{"compound": "LiMnSb", "space_group": "P4/nmm, no. 129", "method": "DFT (r2SCAN)", "unit cell volume (6 atoms) [Å³]": 135.3, "volume per atom [Å³]": 22.55}
{"compound": "indium monosulfide", "space_group": "C2/m, no. 12", "method": "DFT (LDA)", "cell volume [Å³]": 177.2, "number of atoms in the cell": 8, "volume per atom [Å³]": 22.15}